Formula & Space group & Theory & Result \\
\hline
orthorhombic Cl$_{8}$MnTl$_{5}$ & Cmmm & r²SCAN+U+rVV10 & per-atom electron population of the occupied Tl(6s) states 1.9; mean energy of the filled thallium 6s states measured from the valence band edge -3.47 eV; per-atom electron population of the occupied Tl(6p) states 0.7; per-atom electron population of the occupied Mn(3d) states 5.0; mean energy of the filled manganese 3d states measured from the valence band edge -4.40 eV; per-atom electron population of the occupied Cl(3p) states 5.5 \\
monoclinic AsSb$_{2}$TeY$_{4}$ & P2/m & r²SCAN+rVV10 & per-atom electron population of the occupied Y(4d) states 2.0; per-atom electron population of the occupied Sb(5s) states 1.5; centroid of the occupied Sb 5s PDOS (E$_{F}$ = 0) -9.69 eV; per-atom electron population of the occupied Sb(5p) states 3.9; centroid of the occupied Sb 5p PDOS (E$_{F}$ = 0) -2.77 eV; per-atom electron population of the occupied As(4s) states 1.5 \\
cubic GaO$_{6}$Sr$_{2}$V & Fm-3m & r2SCAN meta-GGA & per-atom electron population of the occupied Ga(4s) states 0.5; mean energy of the filled gallium 4s states measured from the valence band edge -6.58 eV; per-atom electron population of the occupied Ga(4p) states 0.7; mean energy of the filled gallium 4p states measured from the valence band edge -4.24 eV; per-atom electron population of the occupied V(3d) states 2.9; mean energy of the filled vanadium 3d states measured from the valence band edge -3.88 eV \\
triclinic C$_{34}$H$_{22}$F$_{4}$ & P-1 & r²SCAN+rVV10 & per-atom electron population of the occupied C(2p) states 2.7; mean energy of the filled carbon 2p states measured from the valence band edge -5.25 eV; per-atom electron population of the occupied H(1s) states 0.7; mean energy of the filled hydrogen 1s states measured from the valence band edge -6.29 eV; per-atom electron population of the occupied F(2p) states 5.2; mean energy of the filled fluorine 2p states measured from the valence band edge -6.83 eV \\
TiNiRhAu & Pmmm & r2SCAN meta-GGA & per-atom electron population of the occupied Ti(3d) states 2.8; centroid of the occupied Ti 3d PDOS (E$_{F}$ = 0) -3.12 eV; per-atom electron population of the occupied Ni(3d) states 8.9; centroid of the occupied Ni 3d PDOS (E$_{F}$ = 0) -1.99 eV; per-atom electron population of the occupied Rh(4d) states 8.4; centroid of the occupied Rh 4d PDOS (E$_{F}$ = 0) -3.21 eV \\
trigonal As$_{2}$CaO$_{6}$Rb$_{3}$ & P-3m1 & r2SCAN meta-GGA & per-atom electron population of the occupied Rb(4p) states 6.0; centroid of the occupied Rb 4p PDOS (E$_{F}$ = 0) -10.02 eV; per-atom electron population of the occupied As(4s) states 1.0; centroid of the occupied As 4s PDOS (E$_{F}$ = 0) -7.65 eV; per-atom electron population of the occupied As(4p) states 1.8; centroid of the occupied As 4p PDOS (E$_{F}$ = 0) -4.07 eV \\
trigonal AlBiO$_{6}$Ta & P312 & r2SCAN meta-GGA & per-atom electron population of the occupied Ta(5d) states 2.3; centroid of the occupied Ta 5d PDOS (E$_{F}$ = 0) -4.45 eV; per-atom electron population of the occupied O(2p) states 5.0; centroid of the occupied O 2p PDOS (E$_{F}$ = 0) -3.19 eV \\
cubic AuLaMgZn & F-43m & r2SCAN meta-GGA & per-atom electron population of the occupied Zn(3d) states 10; centroid of the occupied Zn 3d PDOS (E$_{F}$ = 0) -7.30 eV \\